Formula & Space group & Method & Remark & Result \\
\hline
Ni₂MnTe₃ & P2₁/m, no. 11 & HSE06 & - & calculated band gap Eg 0.0 eV \\
CaMg₆Al & Amm2, no. 38 & r2SCAN & - & plasma energy 4.98 eV; RMS Fermi velocity 7.23 ×10⁵ m/s; interconnect figure of merit ρλ 15.2 ×10⁻¹⁶ Ω m²; lowest free-carrier plasma energy 4.62 eV; maximum plasma frequency 5.58 eV; resistivity × MFP along the best axis 12.9 ×10⁻¹⁶ Ω m² \\
Mn₃OF₈ & P-1, no. 2 & r²SCAN+U & - & electron effective mass m* 4.60 m_0 \\
Fe₂CoGe & P4/mmm, no. 123 & PET-OMat-S (machine-learned potential) & - & c44 78.51 GPa; ν_VRH 0.347; longitudinal wave speed cL in a polycrystal 5.069 km s⁻¹; isotropic aggregate VS 2.452 km s⁻¹; Debye temperature ΘD from the average sound velocity 359.9 K \\
MgZnTi₂O₆ & C2/c, no. 15 & r²SCAN shifted to the HSE06 gap & - & refractive index extrapolated to infinite wavelength 1.98; optical permittivity ε_opt 3.94; refractive index at 589 nm 2.03; zero-frequency electronic birefringence Δn(0) 0.115; birefringence Δn at 589 nm 0.126; Abbe number Vd 33 \\
BaGeOF₄ & Pbcm, no. 57 & r2SCAN & - & rms displacement u_rms of Ba along [100] at T = 298 K 0.099 angstrom; √⟨u_b²⟩ of Ba at 298 K 0.086 angstrom; 298 K rms displacement ⟨u_c²⟩^(1/2) of barium atoms 0.095 angstrom; rms displacement u_rms of Ge along [100] at T = 298 K 0.084 angstrom; √⟨u_b²⟩ of Ge at 298 K 0.070 angstrom; 298 K rms displacement ⟨u_c²⟩^(1/2) of germanium atoms 0.073 angstrom \\
InGaN2 & Pmc21 & r2SCAN & signs depend on the cell's orientation & r13 2.07 pm/V; r51 1.51 pm/V; r33 -1.27 pm/V; r23 0.83 pm/V; r42 0.60 pm/V \\
Ta3MoSi2 & Cmmm & r²SCAN+SOC & doubtful: it includes the strain energy of another functional's geometry & ΔEf -0.2 eV/atom \\